Simulation summary

When Gd<sub>3</sub>WO<sub>6</sub>(BO<sub>3</sub>) (P6<sub>3</sub>) is calculated with r2SCAN, the rigidity modulus is 63 GPa and the E is 162 GPa.

When perovskite YTiO<sub>3</sub> is calculated with HSE06+D3 (remark: the highest of several in any direction), the LO phonon frequency at Γ is 711 1/cm.